Q: What does LDA give for Sn2TeSe5S [Cm] (remark: doubtful: it includes the strain energy of another functional's geometry)?
A: The energy of mixing ΔE$_{mix}$ (reference states: Sn$_{2}$TeS$_{6}$ and Sn$_{2}$TeSe$_{6}$, both in space group P$\bar{3}$1m) is 1.620 meV atom⁻¹.